Crystal, Space group, Case, Method, Mobility of electrons at 600 K by AMSET [cm²/(V s)], Mobility of electrons at 600 K by AMSET along the second-best axis [cm²/(V s)], Share of polar phonons in the pure crystal's scattering of electrons at 600 K [%], Rate at which polar phonons scatter electrons in the pure crystal at 600 K [per ps], Mobility with 10¹⁹ electrons per cm³ at 600 K by AMSET [cm²/(V s)], Conductivity with 10¹⁹ electrons per cm³ at 600 K by AMSET [S/cm]
cubic Ra2AuP, Fm-3m, "temperature: 600, bands: hse06, carriers: electrons, doping: 19", "AMSET without the carriers' screening of phonons (r²SCAN's bands fitted to HSE06's, with spin-orbit coupling)", 144, 144, 95, 69.2, 131, 210